Simulation summary

compound & space group & method & calculated energy band gap [eV] \\
\hline
tetragonal BaMoF$_{8}$ & P422 & HSE06 & 3.9 \\